First-principles data

We ran r2SCAN on Pd6Cd2B (space group Fm-3m, No. 225) and found that its unit cell volume is 540.7 Å³, its number of formula units Z is 4 and its volume per atom is 15.02 Å³.
When ZnTiH6 (space group R-3m, No. 166) is calculated with PET-MAD-S 1.6 (machine-learned potential), the unit cell volume (hexagonal axes) is 150.5 Å³ and the number of atoms in the cell is 24.
We ran SevenNet-0 (machine-learned potential) on V4Os3Co (space group P4/mmm, No. 123) and found that its unit cell volume (8 atoms) is 107.2 Å³.
We ran r2SCAN on NbMnCo2Sb2 (space group I-42d, No. 122) and found that its unit cell volume (Z = 4) is 411.6 Å³.
When IrRh2 (space group I4_1/amd, No. 141) is calculated with r2SCAN, the unit cell volume (24 atoms) is 332.8 Å³.
When La6Ni3Sn14 (space group Pmm2, No. 25) is calculated with r2SCAN, the unit cell volume (Z = 1) is 592.2 Å³.
When wurtzite GaAs (space group P63mc) is calculated with Tersoff (force field), the unit cell volume (Z = 2) is 90.31 Å³.
We ran r2SCAN on LaYBiTe (space group Cm, No. 8) and found that its unit cell volume is 263.8 Å³, its number of atoms in the cell is 8 and its volume per atom is 32.97 Å³.
When Y12Co5Bi (space group Immm, No. 71) is calculated with PBE, the unit cell volume (Z = 2) is 895.3 Å³.
We ran HSEsol on Li4SnTe4 (space group Cmcm, No. 63) and found that its unit cell volume is 1037 Å³ and its number of formula units Z is 4.
We ran PBEsol on Be4CdTe5 (space group I-4m2, No. 119) and found that its unit cell volume is 485.1 Å³, its number of formula units Z is 2 and its volume per atom is 24.25 Å³.
We ran r2SCAN on Cd6S2Se3Te (space group P31m, No. 157) and found that its unit cell volume (12 atoms) is 343.1 Å³.
We ran PBE+D3(BJ) on TaMo3S8 (space group P-6m2) and found that its unit cell volume (12 atoms) is 212.0 Å³ and its volume per atom is 17.67 Å³.
When Ni4AuCuSn2 (space group R-3m) is calculated with PBE, the unit cell volume (hexagonal axes) is 341.1 Å³ and the number of atoms in the cell is 24.
When AgZnSi (space group P-6m2, No. 187) is calculated with optB88-vdW, the unit cell volume (Z = 3) is 155.4 Å³.
We ran r2SCAN on Ti7Mn8Sn5 (space group Cmcm, No. 63) and found that its unit cell volume (Z = 4) is 1386 Å³.